Ni$_2$InAl (space group P4/mmm) was studied in MACE-MPA-0 (machine-learned potential), where its unit cell volume equals 55.62 Å³, its number of formula units Z equals 1 and its volume per atom equals 13.90 Å³. Within r2SCAN meta-GGA, Y$_8$NiSn$_2$ (space group C2/m) is found to have a unit cell volume (22 atoms) of 619.3 Å³.